{"formula": "KTaO3", "sg": "Pm-3m", "xc": "PET-OMat-S (machine-learned potential)", "volume of the conventional unit cell (5 atoms) [Å³]": 65.29}